Compound, Symmetry, Method, Energy above the convex hull [meV atom⁻¹], Cohesive energy [eV atom⁻¹], Density of states at the Fermi energy [per eV per atom], Sommerfeld parameter γ from the bare DOS at E_F [mJ/(mol K²)], Crystal density [g/cm3], SOC-corrected formation energy [eV atom⁻¹]
Hf6IrBi2, P-62m, r²SCAN, 0.0, 5.97, 0.50, 10.62, 14.18, -0.416